DFT results

vdW-DF2 gives ordered W0.8Mo0.2C (#38) a N(E) within ~0.2 eV of EF of 0.170 states/eV per atom.
r2SCAN meta-GGA gives CuAl (Pm-3m) a N(E) within ~0.2 eV of EF of 0.288 states/eV per atom, an avg. Fermi velocity vF of 8.702 10⁵ m/s and a total-energy difference E − E_Cmcm of 14.36 meV/atom.